Simulation summary

Compound	Space group	Theory	Remark	Result
Mn3Co2Al3	P4/mmm	r2SCAN	-	unit cell volume (Z = 1) 99.68 Å³
Sn2GePb5	#44	r2SCAN+SOC	-	volume of the unit cell 1209 Å³; number of formula units Z 4
C7Sn	#8	PET-MAD-S 1.6 (machine-learned potential)	-	unit cell volume 165.9 Å³; number of atoms in the cell 16; volume per atom 10.37 Å³
Sr16MgCo7Nb8O48	#148	r2SCAN+U	-	cell volume (hexagonal axes) 2854 Å³; number of atoms in the cell 240
In2Ti2O7	#227	HSE06	-	cell volume (88 atoms) 975.0 Å³; volume per atom 11.08 Å³
ReWZr2S8	P3m1	GFN1-xTB (tight binding)	doubtful: it relaxed to a cell whose proportions differ from the given one's by over 8%	conventional cell volume (12 atoms) 229.7 Å³; volume per atom 19.14 Å³
LiIrGa2	Fm-3m	r2SCAN	-	unit cell volume 219.7 Å³; number of formula units Z 4; volume per atom 13.73 Å³
MgPd3Cu2	P-3m1	r2SCAN	-	unit cell volume (Z = 1) 83.21 Å³; volume per atom 13.87 Å³
Sc2SnTe	#160	r2SCAN	-	volume of the conventional unit cell (hexagonal axes, 12 atoms) 314.5 Å³
VSi	#225	OFR2	-	unit cell volume (Z = 4) 114.6 Å³
V2CoMg	#216	PET-OMat-S (machine-learned potential)	-	unit cell volume 220.3 Å³; number of atoms in the cell 16; volume per atom 13.77 Å³
Nd2ScRhO6	P21/c	r2SCAN	-	unit cell volume (20 atoms) 250.2 Å³